With DFT (LDA), we obtain for Al₂Ti in Cmmm, No. 65 a mean density of states in a window of roughly ±0.4 eV centred on EF of 0.499 states/eV per atom.

Calculations on the neutral Si_Ir defect in ZnRhIrSi in F-43m, No. 216 (cell size N_atoms = 64) with DFT (r2SCAN) yield a mean density of states in a window of roughly ±0.4 eV centred on EF of 0.417 states/eV per atom.

With hybrid DFT (HSE06), we obtain for Ir₅Nb₄ in I4/mmm, No. 139 (remark: doubtful: the cell's symmetry or starting geometry may have kept it from a lower structure) a mean density of states in a window of roughly ±0.4 eV centred on EF of 0.536 states/eV per atom.

Calculations on Ti substituting for Nb (next to 3 C and 3 N) in Zr3Nb2CN4 in Cm (1 in 6) with r2SCAN+SOC yield a mean density of states in a window of roughly ±0.4 eV centred on EF of 0.341 states/eV per atom.